[PBEsol+DMFT] Y₂Cr₃Al (No. 166): coefficient of the T-linear term in the electronic heat capacity = 43.596 mJ/(mol K²)
[PBEsol+DMFT] YCo2As2 (I4/mmm): coefficient of the T-linear term in the electronic heat capacity = 38.665 mJ/(mol K²)
[DFT-r2SCAN] ordered W₀.₇₅Mo₀.₂₅Fe₂ (No. 156): convex hull distance ΔE_hull = 136 meV/atom, atomization energy per atom = 5.44 eV/atom, total DOS at the Fermi energy = 0.67 per eV per atom, γ_bare = 4.77 mJ/(mol K²), volumetric mass density = 11.71 g/cm3, formation energy with SOC = 0.140 eV/atom
[DFT-r2SCAN] half-Heusler TiRhBi: heat capacity at constant volume (50 K) = 21.9 J/(mol K), heat capacity at constant volume (100 K) = 48.3 J/(mol K), heat capacity at constant volume (200 K) = 66.0 J/(mol K), heat capacity at constant volume (298 K) = 70.8 J/(mol K), heat capacity at constant volume (600 K) = 73.8 J/(mol K), heat capacity at constant volume (1000 K) = 74.4 J/(mol K)